First-principles data

In$_3$AlSb$_4$ in I$\bar{4}$2m, antisite Sb on the In sublattice (Sb$_{\mathrm{In}}$), 4d site at (0, 0.5, 0.25) | r2SCAN+rVV10 with HSE06 band edges (remark: further charges may be stable) | zero-phonon transition energy for electron capture by the q = +2 defect: 0.56 eV | Franck-Condon shift d$_{FC}$ for capture of an electron by a center of charge +2: 0.11 eV | avg. phonon energy (e⁻ capture at q = +2): 19 meV | lower-bound Huang-Rhys factor for capture of an electron by the defect with charge +2: 5.7 | classical energy barrier to non-radiative electron capture by the defect in charge state +2: 0.45 eV | emission peak energy for radiative electron capture in charge state +2: 0.45 eV